Simulation summary

We ran r²SCAN+U+rVV10 on monoclinic CeCo2Br8 (No. 15) and found that its V/N is 31 Å³ per atom.
When rhombohedral Ba4LuIr3O12 (No. 166) is calculated with r²SCAN, the Bader partial charge averaged over Ba sites is 1.62 e, the Bader partial charge averaged over Lu sites is 2.17 e, the Bader partial charge averaged over Ir sites is 1.74 e and the Bader partial charge averaged over O sites is -1.16 e.